First-principles data

r²SCAN+rVV10 run on BiS [#62] finished: Bi 6s electron count per atom (filled states) = 1.9, Bi 6s-band center vs. VBM (occupied states) = -10.72 eV, Bi 6p electron count per atom (filled states) = 2.5, S 3p electron count per atom (filled states) = 4.7, S 3p-band center vs. VBM (occupied states) = -3.09 eV
r2SCAN run on Sc₄SnBiO [#63] finished: Sc 3d electron count per atom (filled states) = 1.8, centre of gravity of the occupied Sc 3d states with respect to the Fermi energy = -2.12 eV, Sn 5s electron count per atom (filled states) = 1.4, centre of gravity of the occupied Sn 5s states with respect to the Fermi energy = -8.01 eV, Sn 5p electron count per atom (filled states) = 3.5, centre of gravity of the occupied Sn 5p states with respect to the Fermi energy = -2.46 eV
r²SCAN+rVV10 run on CsSb₄O₆Br [#191] finished: Cs 5p electron count per atom (filled states) = 6.0, Cs 5p-band center vs. VBM (occupied states) = -6.24 eV, Sb 5s electron count per atom (filled states) = 1.5, Sb 5s-band center vs. VBM (occupied states) = -5.96 eV, Sb 5p electron count per atom (filled states) = 1.6, Sb 5p-band center vs. VBM (occupied states) = -3.43 eV
r2SCAN run on CaHf2Pd3 [P4/mmm] finished: Hf 5d electron count per atom (filled states) = 2.9, centre of gravity of the occupied Hf 5d states with respect to the Fermi energy = -2.87 eV, Pd 4d electron count per atom (filled states) = 9.2, centre of gravity of the occupied Pd 4d states with respect to the Fermi energy = -3.81 eV
r²SCAN+rVV10 run on C₁₆H₁₄N₄NiO₆S₄ [#2] finished: N 2p electron count per atom (filled states) = 3.5, N 2p-band center vs. VBM (occupied states) = -7.16 eV, H 1s electron count per atom (filled states) = 0.6, H 1s-band center vs. VBM (occupied states) = -7.97 eV, S 3p electron count per atom (filled states) = 4.3, S 3p-band center vs. VBM (occupied states) = -3.03 eV
r2SCAN run on TiFeCoZn [#47] finished: Ti 3d electron count per atom (filled states) = 3.1, centre of gravity of the occupied Ti 3d states with respect to the Fermi energy = -2.08 eV, Fe 3d electron count per atom (filled states) = 6.8, centre of gravity of the occupied Fe 3d states with respect to the Fermi energy = -2.51 eV, Co 3d electron count per atom (filled states) = 7.9, centre of gravity of the occupied Co 3d states with respect to the Fermi energy = -2.22 eV
r2SCAN run on SrZnGe3 [I4mm] finished: Zn 3d electron count per atom (filled states) = 9.9, centre of gravity of the occupied Zn 3d states with respect to the Fermi energy = -7.80 eV, Ge 4s electron count per atom (filled states) = 1.6, centre of gravity of the occupied Ge 4s states with respect to the Fermi energy = -8.42 eV, Ge 4p electron count per atom (filled states) = 3.1, centre of gravity of the occupied Ge 4p states with respect to the Fermi energy = -3.35 eV
r²SCAN+U+rVV10 run on K₄MnCl₆ [#229] finished: K 3p electron count per atom (filled states) = 6.0, K 3p-band center vs. VBM (occupied states) = -12.45 eV, Mn 3d electron count per atom (filled states) = 5.2, Mn 3d-band center vs. VBM (occupied states) = -2.76 eV, Cl 3p electron count per atom (filled states) = 5.7, Cl 3p-band center vs. VBM (occupied states) = -2.05 eV